Simulation summary

We ran DFT-r2SCAN on InGa4Al2As7 (space group R3m) and found that its wavenumber of the lowest-lying optical phonon at the Brillouin zone centre (negative if imaginary) is 34.33 cm⁻¹, its average κ$_L$ at 300 K is 22.11 W m-1 K-1 and its average lattice thermal conductivity of the isotopically pure crystal at 300 K is 22.37 W m-1 K-1.

When Ga$_4$Al$_3$NAs$_6$ (space group R3m) is calculated with PET-OMat-S (machine-learned potential), the wavenumber of the lowest-lying optical phonon at the Brillouin zone centre (negative if imaginary) is 34.06 cm⁻¹.